Calculated properties

VNi2O4F (C2/c)
functional: r2SCAN+U
ΔEf: -1.90 eV atom⁻¹

IrNi2Fe3 (Cmmm)
functional: r2SCAN meta-GGA
ΔEf: -0.08 eV atom⁻¹

Ca2NiN2 (I4/mmm)
functional: r2SCAN meta-GGA
ΔEf: -0.85 eV atom⁻¹

TaTiTe4 (P2/m)
functional: r2SCAN+D4
ΔEf: -0.62 eV atom⁻¹

SnFe3S2 (P63/mmc)
functional: DFT-LDA
ΔEf: -0.04 eV atom⁻¹

BiHfSb (P4/nmm), 1 + 1 superlattice
functional: HSE06 hybrid DFT
ΔEf: -0.25 eV atom⁻¹

defect chalcopyrite ZnGa2Se4 (I-4)
functional: MS2
ΔEf: -0.64 eV atom⁻¹

Ni2Ta5 (I4/mmm)
functional: SevenNet-0 (machine-learned potential)
ΔEf: -0.15 eV atom⁻¹

AlAgSTe (P1), P1 order with 58% unlike pairs
functional: DFT (PBEsol)
ΔEf: -0.49 eV atom⁻¹

Fe2Ca3Si3O12 (Ia-3d)
functional: r2SCAN+D4
ΔEf: -2.92 eV atom⁻¹
experiment: formation enthalpy = -5770 kJ/mol (andradite, 298 K, optimized from reaction equilibria, phase equilibria)

C22H22N2O6 (P-1)
functional: r2SCAN+rVV10
ΔEf: -0.30 eV atom⁻¹

SrCaSb (I4/mmm)
functional: LAK
remark: doubtful: it includes the strain energy of another functional's geometry
ΔEf: -0.82 eV atom⁻¹